First-principles data

PbHgSnS<sub>3</sub> (P3m1, No. 156) by PBEsol → lowest optical phonon frequency at Γ (imaginary shown as negative) 49.99 cm-1